rev-vdW-DF2 predicts that SnGe2Te3 (space group P3m1, no. 156) has a unit cell volume of 174.8 Å³ and a number of atoms in the cell of 6.